[HSE06] amorphous hafnium-silicon-nitrogen-oxygen (18.2 at.% Hf, 18.2 at.% Si, 18.2 at.% N and 45.5 at.% O), O-site F (F_O), site average (remark: this method failed its lab check in oxides; a learned potential made the glass; only 3 of 6 sites gave a value): effective Hubbard correlation energy U of the defect in the 0 charge state = -0.44 eV
[r²SCAN+rVV10] BaSnS2 (P21/c), at 300 K: intragrain lattice thermal conductivity along a for a grain size of 100 nm = 1.3 W/mK, lattice thermal conductivity along the b axis within a single 100 nm grain = 0.65 W/mK, single-grain lattice thermal conductivity κl (c axis, 100 nm grain) = 1.2 W/mK
[r2SCAN] MgHfRhIn (100) (P4mm, no. 99), terminated by half a layer of RhIn, with MgHf beneath: out-of-plane displacement of outer rhodium atoms (positive away from the slab centre) = -0.28 Å, out-of-plane displacement of outer indium atoms (positive away from the slab centre) = 0.00 Å
[HSE06+D3(BJ)] 1T-hafnium(IV) telluride (P-3m1, no. 164), sheared by +1.5% between the [1-100] and [11-20] axes (remark: doubtful: the k-mesh, or the interpolation on it, may be too coarse): mean density of states in a window of roughly ±0.2 eV centred on EF = 0.091 states/eV per atom
[r2SCAN] potassium dichloroargentate(I) (P-4m2, no. 115) (remark: doubtful; without LO-TO splitting): top zone-centre optical mode = 225 cm^-1
[r²SCAN+U+rVV10] K2TlMnCl8 (P-1, no. 2): Mn–Cl nearest-neighbor distance = 2.27 Å, Tl–Cl nearest-neighbor distance = 2.45 Å, K–Cl nearest-neighbor distance = 3.07 Å
[r2SCAN] ordered Ga0.5Al0.5O (R-3m, no. 166), ε_[1-100] = +1.2%, uniaxial: mean density of states in a window of roughly ±0.2 eV centred on EF = 0.011 states/eV per atom, E_strain = 1.523 meV atom⁻¹, uniaxial stress (tension positive) = 3.898 GPa
[r²SCAN+rVV10 with HSE06 band edges] Al(111)/trigonal SiO2(01-11) (remark: this method failed a lab check: a barrier's change between two metals on one substrate): electron injection barrier = 3.83 eV, hole injection barrier = 4.03 eV [experiment: Al on SiO2 (amorphous): Schottky barrier for electrons 3.2 eV (film, zero-field threshold, internal photoemission)]
[r²SCAN+SOC] YMg4Co (Pmma, no. 51): Co orbital magnetic moment (spin quantization axis along b) = 0.065 μB, Y orbital moment for magnetization along the c axis = 0.000 μB, Co orbital moment for magnetization along the c axis = 0.077 μB
[PET-MAD-S 1.6+D3(BJ) (machine-learned potential)] BaZnOTe (Cmcm, no. 63): lowest optical phonon frequency at Γ (imaginary shown as negative) = -34.55 cm^-1
[r²SCAN+U] Ba2Mn(PO4)2 (P21/c), at 300 K: phonon frequency at 50% of cumulative κ_lat (grain size 100 nm) = 40 cm^-1, phonon frequency at 90% of cumulative κ_lat (grain size 100 nm) = 208 cm^-1
[PBEsol] YSc2ZrSb2 (I4mm, no. 107): ΔHf = -0.80 eV/atom